Simulation summary

## Sr2AgAuO4 (C2/m)
PBEsol results
conventional cell volume: 245.0 Å³
number of atoms in the cell: 16

## Li5ReO5 (C2/m)
r²SCAN results
conventional cell volume (Z = 2): 205.5 Å³
volume per atom: 9.340 Å³

## Na2TaN2 (P-3m1)
r²SCAN results
conventional cell volume (Z = 1): 75.80 Å³

## Bi3W4P3S8 (P3)
r2SCAN+rVV10 results
conventional cell volume (Z = 1): 413.6 Å³
volume per atom: 22.98 Å³

## AlB2-type HfB₂ (P6/mmm)
r2SCAN0 results
conventional cell volume: 29.49 Å³
number of formula units Z: 1

## orthorhombic Na₂LiAgTe₂ (Ibam)
r2SCAN+rVV10 results
conventional cell volume: 649.2 Å³
number of atoms in the cell: 24

## tetragonal Mo₂IrNi (P4/mmm)
PET-OMAD-S (machine-learned potential) results
conventional cell volume: 54.76 Å³
number of formula units Z: 1
volume per atom: 13.69 Å³

## hexagonal Ti₇V (P6̄m2)
PBE results
conventional cell volume: 135.2 Å³
number of formula units Z: 1

## LaSn2Sb (P4/mmm)
r2SCAN+SOC results
conventional cell volume (Z = 1): 112.1 Å³
volume per atom: 28.03 Å³

## AgSr2LaSe4 (P2/m)
HISS results
conventional cell volume (Z = 1): 230.3 Å³

## AuSn3Te2 (I4/mmm)
r2SCAN+rVV10 results
conventional cell volume (12 atoms): 335.4 Å³

## tetragonal ZrOS (P4/nmm)
MN15 results
conventional cell volume: 80.34 Å³
number of formula units Z: 2

## monoclinic AlVO₄ (P2/c)
SevenNet-l3i5 (machine-learned potential) results
conventional cell volume (12 atoms): 114.0 Å³

## BaO3 (Aea2)
r²SCAN results
conventional cell volume (16 atoms): 268.2 Å³

## monoclinic IrCoSi₂ (P2₁)
PBE results
conventional cell volume (Z = 2): 98.55 Å³

## orthorhombic MgGeN₂ (Pna2₁)
PBEsol results
conventional cell volume (16 atoms): 188.6 Å³
volume per atom: 11.79 Å³

## trigonal Pt₂Ga₂Te₅ (P3m1)
r2SCAN+rVV10 results
conventional cell volume: 484.2 Å³
number of atoms in the cell: 18

## monoclinic Co₂Al₅ (C2/m)
PET-OMAD-S (machine-learned potential) results
conventional cell volume: 188.0 Å³
number of atoms in the cell: 14

## MgNb2Ru3 (P4/mmm)
HSE06 results
conventional cell volume (Z = 1): 92.96 Å³
volume per atom: 15.49 Å³

## trigonal Nb₄WMo (P3̄m1)
optB86b-vdW results
conventional cell volume (6 atoms): 101.7 Å³

## zinc blende AlP (F4̄3m)
PBE+D4 results
conventional cell volume: 161.9 Å³
number of atoms in the cell: 8

## trigonal LiLuAg₂P₂ (P3̄m1)
PBEsol results
conventional cell volume: 98.99 Å³
number of formula units Z: 1
volume per atom: 16.50 Å³

## cubic Ra₂YMoO₆ (Fm3̄m)
GAM results
conventional cell volume: 632.2 Å³
number of formula units Z: 4

## hexagonal Ag₅Se (P6̄2m)
PBEsol results
conventional cell volume (6 atoms): 103.6 Å³

## hexagonal TiNb₂N₃ (P6₃mc)
r²SCAN results
conventional cell volume: 152.9 Å³
number of formula units Z: 2

## tetragonal Au (I4/mmm)
PBEsol results
conventional cell volume (2 atoms): 34.32 Å³
volume per atom: 17.16 Å³

## tetragonal LiPdH₂ (I4₁/amd)
r²SCAN results
conventional cell volume (16 atoms): 131.0 Å³

## orthorhombic Cs₂CuNbSe₄ (Fddd)
r²SCAN results
conventional cell volume (64 atoms): 2212 Å³

## orthorhombic ZrSe₂ (Pbca)
r²SCAN results
conventional cell volume: 557.1 Å³
number of atoms in the cell: 24

## hexagonal ThPt₄Si (P6/mmm)
PBEsol results
conventional cell volume: 211.2 Å³
number of atoms in the cell: 12

## δ-TaN (Fm3̄m)
LDA results
conventional cell volume (8 atoms): 82.21 Å³
volume per atom: 10.28 Å³

## CuInSnTe3Se (P1)
HSE06 results
conventional cell volume (7 atoms): 222.3 Å³
volume per atom: 31.76 Å³